DFT results

Calculations on the (11-20) facet of Ti4AlC2S (space group P-6m2) (t_film = 6.2 Å) with DFT (PBEsol) yield a density of states within about 0.2 eV of the Fermi level of 0.577 states/eV per atom.